DFT results

Compound  Symmetry  Case  Method  Remark  Result  experiment
MgAgZn  P-6m2, No. 187  -  r²SCAN  -  ε_2^inter(0.5 eV) 55; ε_2^inter(0.75 eV) 55; ε_2^inter(1 eV) 45; ε_2^inter(1.25 eV) 35; ε_2^inter(1.5 eV) 25; ε_2^inter(2 eV) 12  -
Fe2Ru4GaAl  P4/mmm  -  r²SCAN  -  electronic density of states at the Fermi level N(E_F) 0.62 per eV per atom  -
NaVO(AsO4)  P2_1/c, No. 14  -  r²SCAN+U  -  Na-site V_zz 1.34 ×10²¹ V/m²; asymmetry parameter η of the Na EFG tensor 0.23; modulus of the sodium nuclear quadrupole coupling e²Qq/h 3.37 MHz; highest-frequency Na NQR line 1.70 MHz; V-site V_zz 2.70 ×10²¹ V/m²; asymmetry parameter η of the V EFG tensor 0.12  -
C5H11Cl2NO2PtS  P1, No. 1  -  r²SCAN+rVV10  -  average Cl Bader charge -0.55 e  -
Li2MgCoF6  R3, No. 146  Pb substituting for Li (Pb_Li) (6-fold site), 1 out of 8  r²SCAN  -  net spin magnetization integrated over the cell 11 Bohr magnetons; maximum atom-resolved spin moment 2.558 Bohr magnetons  -
YMnNiC2  I-4m2, No. 119  -  r²SCAN  -  electronic density of states at the Fermi level N(E_F) 0.43 per eV per atom  -
YTaB4  P6/mmm, No. 191  -  r²SCAN  -  Drude plasma frequency 4.7 eV; root-mean-square Fermi velocity 0.78 ×10⁶ m/s; Fermi-level density of states g(E_F) summed over spin 0.14 per eV per atom; electron-phonon coupling parameter λ_ep 0.21; transport electron-phonon coupling constant 0.21; phonon energy at which the cumulative transport electron-phonon coupling reaches half its total 53 meV  -
SrCuCr2O8  P-1  -  HSE  -  theoretical E_g 3.2 eV  -
niobium(II) sulfide  P-6m2, No. 187  -  r²SCAN  -  Δ_SC 0.62 meV; relative variation of the superconducting energy gap Δ 76 %; superconducting London penetration depth 41 nm; SC coherence length (ξ) 130 nm; electronic specific heat coefficient γ including electron-phonon enhancement 4.8 mJ/(K² mol of formula units); Fermi-level density of states g(E_F) summed over spin 0.64 per eV per atom  -
(10-10) WRu3 surface  P6_3/mmc, No. 194  top layer 2 Ru, then WRu  r²SCAN  -  direction-averaged surface stress (tensile positive) 3.0 N/m  -
InGa5As6  P31m  -3% uniaxial strain along [11-20]  MACE-MPA-0 (machine-learned potential)  -  atomic volume 24 Å3/atom  -
LiSrBi  Pnma  (001) surface, ending in Li over Bi, from the bulk band edges  r²SCAN+rVV10  -  conduction band minimum below the vacuum level 1.9 eV  -
kesterite Ag2ZnGeS4  -  -  r²SCAN  -  mass density 4.66 g cm⁻³; decomposition energy (negative if stable) -14 meV per atom; cohesive energy (E_coh) 3.35 eV per atom  Ag2ZnGeS4 (tetragonal): density = 4.6799 g/cm³ (calculated from X-ray lattice parameters)
LaHPo  P-6m2, No. 187  La monovacancy (V_La)  HSE  further charges may be stable  (2+/+) double donor level above the valence band 0.12 eV; (2+/+) double donor level below the conduction band 2.11 eV; (+/-) transition level above the valence band 0.47 eV; (+/-) transition level below the conduction band 1.76 eV; (-/3-) transition level above the valence band 1.77 eV; (-/3-) transition level below the conduction band 0.47 eV  -
ZrAl4C4  P-3m1, No. 164  -  r²SCAN  -  nearest-neighbour Al–C distance 1.92 Å; nearest-neighbour Zr–C distance 2.36 Å  -
KAmHP3O10  P-1, No. 2  -  r²SCAN  -  modulus of the hydrogen nuclear quadrupole coupling e²Qq/h 0.160 MHz; highest-frequency H NQR line 0.125 MHz  -
ScAlSi2  P-3m1, No. 164  -  LDA  -  atomic volume 17 Å3/atom  -
CaFe2O4-type BaLa2O4  -  -  r²SCAN+rVV10  -  incompressibility 84 GPa  -
AgMg2GaTe4  I-42m, No. 121  -  r²SCAN+rVV10  -  ΔH_f -0.7 eV per atom  -
SrAlO2F  P3, No. 143  -  r²SCAN  -  total magnetic moment per atom 0.0 μB/atom  -
CsAgYBr5  C2/c, No. 15  -  r²SCAN+rVV10  -  electron band mass 0.65 m_e  -
YNi2Si2  I4/mmm, No. 139  +2% equibiaxial strain in (110)  OFR2  -  density of electronic states g(E) within roughly 0.2 eV on either side of the Fermi level 0.654 states/eV per atom; E_strained − E_unstrained 8.252 meV per atom; half-trace of the in-plane stress tensor (compression negative) 4.417 GPa  -
BaU2Te5  I4/mcm, No. 140  -  r²SCAN+rVV10  -  average Ba Bader charge 1.42 e; average U Bader charge 1.70 e; average Te Bader charge -0.96 e  -
BiRhO3  Pnma  electrons  r²SCAN+SOC  The undoped crystal's own electrons and holes change the coefficient by 10 μV/K or more up to 10¹⁹ per cm³ at 600 K and up to 10²⁰ at 900 K, and the second set's often at heavier doping and lower temperature too. Those values hang on the gap, and on giving electrons and holes the same relaxation time. r2SCAN usually makes a gap too narrow. HSE06 gives these bands a gap of 1.65 eV  Seebeck coefficient α for a doping density of 1e+18/cm³ at 300 K -640 uV/K; Seebeck coefficient α for a doping density of 1e+19/cm³ at 300 K -442 uV/K; Seebeck coefficient α for a doping density of 1e+20/cm³ at 300 K -246 uV/K; Seebeck coefficient α for a doping density of 1e+21/cm³ at 300 K -84 uV/K  -